compound  space group  theory  mobility of electrons at 600 K by AMSET [cm²/(V s)]  peak power factor with electrons at 600 K by AMSET [μW/(cm K²)]  Seebeck coefficient with 10¹⁹ electrons per cm³ at 600 K by AMSET [μV/K]  peak figure of merit with electrons at 600 K for an assumed lattice  mobility of electrons at 600 K by AMSET along the second-best axis [cm²/(V s)]  rate at which polar phonons scatter electrons in the pure crystal at 600 K [per ps]
BeZn3S4  R3m  AMSET without the carriers' screening of phonons (r2SCAN's bands fitted to HSE06's, with spin-orbit coupling)  64  11.7  -259  0.37  66  93.8
ZnCd2Te2Se  Cmc21  AMSET without the carriers' screening of phonons (r2SCAN's bands fitted to HSE06's, with spin-orbit coupling)  207  4.9  -140  0.24  198  65.3